Calculated properties

Formula  Symmetry  Theory  Result
rhombohedral RbK₂Cu₃Sb₂  R3̄m  r2SCAN+rVV10 shifted to the HSE06 gap  long-wavelength index of refraction 2.78; electronic part of the relative permittivity (εel) 7.73; RI at 589 nm 3.63; Δn (long-wavelength limit) 0.047; birefringence Δn at 589 nm 0.499; lowest photon energy with direct absorption coefficient α_dir ≥ 1 μm⁻¹ 1.83 eV
orthorhombic CaLuCuSe₃  Cmcm  r2SCAN shifted to the HSE06 gap  long-wavelength index of refraction 2.62; electronic part of the relative permittivity (εel) 6.88; RI at 589 nm 2.83; Δn (long-wavelength limit) 0.052; birefringence Δn at 589 nm 0.068; lowest photon energy with direct absorption coefficient α_dir ≥ 1 μm⁻¹ 2.66 eV
orthorhombic LaOSe  Cmce  r2SCAN shifted to the HSE06 gap  long-wavelength index of refraction 2.53; electronic part of the relative permittivity (εel) 6.40; RI at 589 nm 2.78; Δn (long-wavelength limit) 0.431; birefringence Δn at 589 nm 0.665; lowest photon energy with direct absorption coefficient α_dir ≥ 1 μm⁻¹ 2.31 eV
triclinic C₁₁H₁₂CoN₂O₄  P1̄  r2SCAN+rVV10 shifted to the HSE06 gap  long-wavelength index of refraction 1.66; electronic part of the relative permittivity (εel) 2.76; RI at 589 nm 1.68; Δn (long-wavelength limit) 0.093; birefringence Δn at 589 nm 0.102; Abbe number 47
orthorhombic La₂ZrO₅  Pnma  r2SCAN shifted to the HSE06 gap  long-wavelength index of refraction 2.00; electronic part of the relative permittivity (εel) 4.01; RI at 589 nm 2.04; Δn (long-wavelength limit) 0.019; birefringence Δn at 589 nm 0.019; Abbe number 38
orthorhombic NaCd₂MoF₈  Cmmm  r2SCAN+U shifted to the HSE06 gap  long-wavelength index of refraction 1.54; electronic part of the relative permittivity (εel) 2.37; RI at 589 nm 1.55; Δn (long-wavelength limit) 0.037; birefringence Δn at 589 nm 0.038; Abbe number 51
Na3PtF7  Cm  r2SCAN shifted to the HSE06 gap  long-wavelength index of refraction 1.52; electronic part of the relative permittivity (εel) 2.30; RI at 589 nm 1.53; Δn (long-wavelength limit) 0.065; birefringence Δn at 589 nm 0.071; Abbe number 42
orthorhombic K₃NbS₄  Pnma  r2SCAN+rVV10 shifted to the HSE06 gap  long-wavelength index of refraction 2.09; electronic part of the relative permittivity (εel) 4.35; RI at 589 nm 2.21; Δn (long-wavelength limit) 0.034; birefringence Δn at 589 nm 0.043; Abbe number 11
orthorhombic RbPbPS₄  Pnma  r2SCAN+rVV10 shifted to the HSE06 gap  long-wavelength index of refraction 2.31; electronic part of the relative permittivity (εel) 5.35; RI at 589 nm 2.43; Δn (long-wavelength limit) 0.089; birefringence Δn at 589 nm 0.126; Abbe number 14
monoclinic K₃Pb₂NbS₆  C2/m  r2SCAN+rVV10 shifted to the HSE06 gap  long-wavelength index of refraction 3.13; electronic part of the relative permittivity (εel) 9.77; Δn (long-wavelength limit) 0.982; birefringence Δn at 589 nm 1.136; lowest photon energy with direct absorption coefficient α_dir ≥ 1 μm⁻¹ 1.36 eV
monoclinic C₄H₂Cl₂N₄O₂  C2/c  r2SCAN+rVV10 shifted to the HSE06 gap  long-wavelength index of refraction 1.86; electronic part of the relative permittivity (εel) 3.44; RI at 589 nm 1.93; Δn (long-wavelength limit) 0.389; birefringence Δn at 589 nm 0.464; Abbe number 14
orthorhombic SrCa₃Mn₃TiO₁₂  Amm2  r2SCAN+U shifted to the HSE06 gap  long-wavelength index of refraction 2.45; electronic part of the relative permittivity (εel) 6.01; RI at 589 nm 2.69; Δn (long-wavelength limit) 0.022; birefringence Δn at 589 nm 0.055; lowest photon energy with direct absorption coefficient α_dir ≥ 1 μm⁻¹ 2.50 eV